r²SCAN with HSE06 band edges predicts that GdB2/ZnO(000-1) (remark: this method failed its lab check; 4f levels left out) has a hole barrier height of 2.41 eV.